r2SCAN+rVV10 run on C2/c SrGa4O7(110) with a P63/mmc NiSb(10-11) overlayer (remark: this method failed a lab check: work of separation) finished: separation work = 1.40 J/m²
HSE06 + spin-orbit coupling run on HfOSe (P213, #198), p-type carriers finished: max. power factor/τ (T = 300 K) = 6.3 ×10¹⁰ W/(m K² s), max. power factor/τ (T = 600 K) = 16 ×10¹⁰ W/(m K² s), max. power factor/τ (T = 900 K) = 28 ×10¹⁰ W/(m K² s)
MACE-MPA-0 (machine-learned potential) run on Cd4SSe2Te (R3m, #160), +1% biaxial strain in the (10-10) plane finished: lowest zone-centre optic mode frequency (negative when imaginary) = 26.32 cm^-1
r²SCAN run on Hf3CuAu2Zn3 (P-62m) finished: nearest-neighbour Cu–Zn distance = 2.50 Å, nearest-neighbour Au–Zn distance = 2.72 Å, nearest-neighbour Hf–Cu distance = 2.79 Å
r²SCAN run on vanadium tetrafluoride (P21/c, #14) finished: compression modulus = 20 GPa
HSE06 run on tetragonal Sr2ZnMoO6, Sr vacancy (remark: further charges may be stable) finished: (+4/+3) transition level below the conduction band = 3.27 eV, (+3/+2) triple donor level above the valence band = 0.81 eV, (+3/+2) triple donor level below the conduction band = 2.83 eV, (+2/-2) transition level above the valence band = 1.14 eV, (+2/-2) transition level below the conduction band = 2.50 eV
r2SCAN with HSE06 band edges run on Cu6TaNbSe8 (F-43m, #216), substitutional Ti on the Ta site (remark: further charges may be stable) finished: no. of unpaired electrons for defect charge 0 = 1, no. of unpaired electrons for defect charge -1 = 0.00
HSE06 run on Ca2Cu2Zn (Immm, #71) finished: N(E) within ~0.2 eV of EF = 0.501 states/eV per atom
r²SCAN run on Ba2Cu2P2Te2O13 (C2/c, #15) finished: 46 component of the elastic stiffness tensor in Voigt notation = -10.6 GPa
r²SCAN run on ErBe3P3 (R-3, #148) (remark: 4f levels left out) finished: calculated smallest valence-to-conduction band separation at the same k-point = 1.33 eV
r²SCAN run on rubidium magnesium phosphate (Pnma, #62) finished: nearest-neighbour P–O distance = 1.52 Å, nearest-neighbour Mg–O distance = 1.90 Å, nearest-neighbour Rb–O distance = 2.95 Å
PBEsol run on Hf2Zr2N3 (C2/m, #12) finished: compression modulus = 222 GPa
MEAM (force field) run on CoMn3Ni4 (P4/mmm, #123), +2.4% uniaxial strain along [110], other dimensions held (remark: not the ground state) finished: lowest zone-centre optic mode frequency (negative when imaginary) = 63.51 cm^-1
OFR2 run on Ti7Mn2 (C2/m, #12), -1.6% biaxial strain in the (001) plane finished: average volume per atom = 14.9 A^3/atom
r²SCAN run on BaRhCuZn (R3m) finished: magnitude of e²qQ/h at the Zn site = 26.4 MHz, Zn NQR frequency ν_NQR (highest line) = 7.91 MHz
r2SCAN+U run on Ca3LaCr2Ti2O12 (P1, #1) finished: Vzz(La) = 8.69 ×10²¹ V/m², asymmetry parameter η of the La EFG tensor = 0.74, magnitude of e²qQ/h at the La site = 43.3 MHz, La NQR frequency ν_NQR (highest line) = 8.73 MHz